Simulation summary

| Formula | Space group | Method | Remark | Result |
|---|---|---|---|---|
| amorphous SiO₂/largely crystalline HfO₂ with a layer of Ce-Yb oxide containing 50% Ce and 50% Yb at a coverage of 3.6×10¹⁴ cations/cm² | - | DFT-r2SCAN | a learned potential made the glass; this method failed its lab check | threshold shift -0.228 V; added thickness 1.402 Å; energy per cation from its crystalline oxide 0.380 eV |
| Mn₃Sn | P6₃/mmc | PBE+D3 | in its own antiferromagnetic order | magnetic moment 0.00 μB per atom |